{"compound": "lanthanum indate (LaInO3)", "space_group": "R-3c", "method": "PBEsol", "unit cell volume (hexagonal axes) [Å³]": 417.7, "number of formula units Z": 6}
{"compound": "Ge3STe2", "space_group": "Cm", "method": "r2SCAN", "unit cell volume [Å³]": 311.8, "number of atoms in the cell": 12}
{"compound": "Zn2SnS4", "space_group": "I-42m", "method": "r2SCAN+rVV10", "unit cell volume [Å³]": 308.4, "number of formula units Z": 2}
{"compound": "Ta4Si2CN", "space_group": "P-3m1", "method": "PBEsol", "unit cell volume [Å³]": 107.4, "number of formula units Z": 1}